Calculated properties

[r2SCAN] Ir6Nb3Zr (P21/m): states at Fermi level with spin-orbit coupling = 0.57 per eV per atom, cohesive energy with spin-orbit coupling = 6.95 eV/atom